Computed values

BN [Fmm2, #42], +4.5% shear strain between [100] and [010] | HSE06+BSE | binding energy of the lowest Q = 0 exciton: 0.695 eV | energy of the lowest optically active exciton: 5.044 eV | BSE refractive index at 589 nm: 2.203; vs lab value: unstrained BN (hexagonal, P63/mmc): exciton binding energy = 150 meV (approximate); unstrained BN (zincblende, F-43m): refractive index = 2.117 (nominally at 540-590 nm)
ordered Cs0.5K0.5Au [Amm2, #38] | r²SCAN | electron band mass: 0.28 m₀
NaLi3Pb2O6 [C2/m, #12] | r²SCAN | formation energy relative to the convex hull: 16 meV atom⁻¹ | cohesive energy: 3.92 eV per atom | density ρ: 6.68 g/cm3 | formation energy with SOC: -1.506 eV per atom
Cs3FeBr5 [I4/mcm, #140] | r2SCAN+U+rVV10 | phonon free energy at 50 K: 13 meV atom⁻¹ | phonon free energy at 100 K: 1 meV atom⁻¹ | phonon free energy at 200 K: -36 meV atom⁻¹ | phonon free energy at 298 K: -86 meV atom⁻¹ | phonon free energy at 600 K: -282 meV atom⁻¹ | phonon free energy at 1000 K: -603 meV atom⁻¹